DFT results

Formula, Symmetry, System, Method, Remark, Result
ordered Mg0.5Zn0.5S, I-42d, "uniaxially strained by +3% along [110], zero transverse strain", PET-OMat-S (machine-learned potential), without LO-TO splitting, highest-frequency Γ mode without LO–TO splitting 321 1/cm
NaGdCu6O8, Pm-3, -, r²SCAN+U, -, energy above the convex hull 20 meV atom⁻¹; density 6.68 g/cm3